First-principles data

| Compound | Space group | Theory | Bulk modulus K [GPa] |
|---|---|---|---|
| K2W3Mo3Te6 | P-6, no. 174 | r2SCAN+rVV10 | 37 |